Simulation summary

UKRb2Cl6 (C2/m, monoclinic) | r²SCAN+U | main component V_zz of the EFG tensor at Rb -2.23 ×10²¹ V/m² | Rb quadrupolar asymmetry parameter η_Q 0.55 | magnitude of C_Q(Rb) 7.21 MHz | highest nuclear quadrupole resonance frequency of rubidium 3.78 MHz | main component V_zz of the EFG tensor at K -0.71 ×10²¹ V/m² | K quadrupolar asymmetry parameter η_Q 0.23
Ba2LaBiO6 (Fm-3m) | r2SCAN meta-GGA | main component V_zz of the EFG tensor at Ba 0.00 ×10²¹ V/m² | main component V_zz of the EFG tensor at La 0.00 ×10²¹ V/m² | main component V_zz of the EFG tensor at Bi 0.00 ×10²¹ V/m² | main component V_zz of the EFG tensor at O 6.39 ×10²¹ V/m² | O quadrupolar asymmetry parameter η_Q 0.00 | magnitude of C_Q(O) 3.95 MHz